(1 0 1) Sc3As2 surface in Pnma, Sc-terminated, with Sc and ScAs2 beneath / DFT-r2SCAN / outer atoms move out from slab middle (Sc): -0.14 Å
La7GeBi2N2 in I4/mmm / r2SCAN+rVV10 / states at Fermi level with spin-orbit coupling: 0.76 per eV per atom
CrNb3S6 in P6322, (0001) surface, ending in half a plane of Cr over 3 S / DFT-r2SCAN / moment within spheres of topmost atoms (Cr): 3.55 μB
Ca4LaAg5 in P4/mmm / DFT-r2SCAN / wavelength (dip in reflectance): 610 nm / reflectance (dip in reflectance): 59 %